Computed values

| Crystal | Space group | Case | Method | Result |
|---|---|---|---|---|
| cubic Sr3Ni4Sn4 | No. 217 | - | r2SCAN | V_zz at the Sr nucleus -10.5 ×10²¹ V/m²; EFG asymmetry parameter η at the Sr site 0.00; absolute value of eQV_zz/h at the strontium nucleus 77.5 MHz; highest Sr NQR frequency 12.9 MHz; V_zz at the Ni nucleus -0.11 ×10²¹ V/m²; EFG asymmetry parameter η at the Ni site 0.00 |
| YBO3 | C2/c | temperature: 300 | Boltzmann equation in PET-MAD, on a structure that the potential relaxed and DFT didn't | average lattice thermal conductivity at 300 K from the Boltzmann transport equation with a machine-learned potential 6.38 W m-1 K-1; κ_L along the highest-κ_L direction (BTE, MLIP, 300 K) 7.26 W m-1 K-1; lowest principal lattice thermal conductivity (LTC) at 300 K from a phonon BTE calculation with a machine learning potential (MLP) 5.79 W m-1 K-1; κ_L,max/κ_L,min at 300 K (MLIP, BTE) 1.25; isotopically pure mean κ_L at 300 K (MLIP, BTE) 6.39 W m-1 K-1; average phonon broadening relative to mode frequency at 300 K from the BTE with a machine-learning force field 1.70 % |